Task: estimate the r²SCAN+D3(BJ) result for PtTaTe<sub>5</sub> [Cmcm, orthorhombic].
Answer: density of states within about 0.4 eV of the Fermi level 0.266 states/eV per atom

Task: estimate the r²SCAN+rVV10 result for SrBaGeSe<sub>4</sub> [P2<sub>1</sub>/m, monoclinic].
Answer: hole mass (along b) 0.23 m_e, hole mass (at 12° from the normal to the bc plane) 2.5 m_e and hole mass (at 12° from c) 4.9 m_e

Q: What does r2SCAN meta-GGA give for Sc12Ni6P [Im-3]?
A: The quadrupole coupling size (Ni) is 35.2 MHz, the highest NQR line (Ni) is 19.6 MHz and the field gradient Vzz (P) is 0.00 ×10²¹ V/m².

Task: estimate the HSE06 hybrid DFT result for USnTe [P4/nmm].
Answer: calculated band gap 0.00 eV

Task: estimate the HSE06 hybrid DFT result for Ru<sub>3</sub>Ta [P6<sub>3</sub>/mmc, hexagonal].
Answer: lowest optical phonon at the zone centre (negative if imaginary) 67.62 cm⁻¹

Q: What does r²SCAN+rVV10 give for YIn3Se6 [P21/m]?
A: The calculated least direct gap is 0.97 eV.

Task: estimate the evGW0@r²SCAN result for CuAgSr<sub>2</sub>S<sub>2</sub>F<sub>2</sub> [P-4m2, tetragonal].
Answer: calculated smallest direct gap 2.446 eV and median energy of the optical transitions 7.453 eV

Q: What does r²SCAN+rVV10 give for C<sub>9</sub>H<sub>7</sub>NO<sub>4</sub>Zn [C2/c, monoclinic]?
A: The bulk over shear modulus is 2.03, the longitudinal sound speed is 5.32 km/s, the transverse sound speed is 2.90 km/s, the mean sound speed is 3.23 km/s, the Debye temperature is 464 K and the minimum lattice thermal conductivity is 1.4 W/(m K).

Task: estimate the r2SCAN meta-GGA result for MgCr2O5 [Cmcm].
Answer: lattice constant a 3.601 Å, lattice constant b 9.927 Å, lattice constant c 11.10 Å, density 3.488 g/cm³ and mean distance to the nearest neighbour 1.788 Å

Q: What does r²SCAN+rVV10 with HSE06 band edges give for a H interstitial (H<sub>i</sub>) in CuYCaTeSe<sub>2</sub> [Cmcm, orthorhombic] (remark: further charges may be stable)?
A: The zero phonon line (electron capture at charge 0) is 0.75 eV, the relaxation energy (electron capture at charge 0) is 0.44 eV, the mean phonon energy (electron capture at charge 0) is 89 meV and the classical barrier to nonradiative capture (electron capture at charge 0) is 0.05 eV.

Q: What does r2SCAN meta-GGA give for AlGaSe<sub>2</sub> [I4/mcm, tetragonal]?
A: The field gradient Vzz (Ga) is -0.67 ×10²¹ V/m², the field gradient's asymmetry (Ga) is 0.00, the quadrupole coupling size (Ga) is 2.77 MHz, the highest NQR line (Ga) is 1.39 MHz, the field gradient Vzz (Al) is -0.63 ×10²¹ V/m² and the field gradient's asymmetry (Al) is 0.00.

Task: estimate the r²SCAN+rVV10 result for C10H8CdClN3O2 [P-1].
Answer: mean Bader basin volume (Cd) 16.2 Å³, mean Bader basin volume (C) 9.6 Å³, mean Bader basin volume (O) 17.7 Å³, mean Bader basin volume (N) 12.2 Å³, mean Bader basin volume (H) 6.2 Å³ and mean Bader basin volume (Cl) 32.2 Å³

Task: estimate the r2SCAN meta-GGA result for CdCu<sub>2</sub>SiSe<sub>3</sub>S [Cm, monoclinic].
Answer: mean Bader basin volume (Cu) 14.9 Å³, mean Bader basin volume (Cd) 20.7 Å³, mean Bader basin volume (Si) 8.5 Å³, mean Bader basin volume (Se) 29.2 Å³ and mean Bader basin volume (S) 25.5 Å³

Q: What does r2SCAN meta-GGA give for the (0001) surface of NiAs-type TiSe [P63/mmc] (ending in half a plane of Se over Ti)?
A: The tensile surface stress averaged over directions is 1.1 N/m.

Q: What does MACE-MPA-0 (machine-learned potential) give for PdSr<sub>2</sub> [I4/mmm, tetragonal]?
A: The lowest optical phonon at the zone centre (negative if imaginary) is 48.20 cm⁻¹.

Q: What does HSE06 hybrid DFT give for MoTlCs<sub>2</sub>F<sub>6</sub> [Fm-3m, cubic]?
A: The sizes of the largest moments within atomic spheres (Mo) is 1.74 μB.